Simulation summary

compound; space group; case; method; result
CsGaSnTe3; Cmcm; -; r²SCAN+rVV10; "interband ε2 (3 eV) 9.1; interband ε2 (5 eV) 8.6"
Na4ScPu3S8; R-3m; -; r2SCAN; "field gradient Vzz (Sc) 0.21 ×10²¹ V/m²; field gradient's asymmetry (Sc) 0.00; quadrupole coupling size (Sc) 1.11 MHz; highest NQR line (Sc) 0.238 MHz"
CdxZn1−xGeAs2 (x = 0.125); I-42d; random substitutional alloy; r²SCAN+rVV10; "mean nearest neighbour distances (Cd–As) 2.59 Å; mean nearest neighbour distances (Zn–As) 2.45 Å"
Sc2PbHfO6; R3; -; SevenNet-0 (machine-learned potential); bulk modulus 137 GPa